C10H12Cl2CuO6 (C2/c, #15) | r2SCAN+rVV10 | shear modulus: 10.4 GPa | Young's modulus: 27.2 GPa | Poisson ratio: 0.32 | density: 1.96 g/cm³ | hydrostatic bulk modulus: 17.2 GPa | universal anisotropy index: 14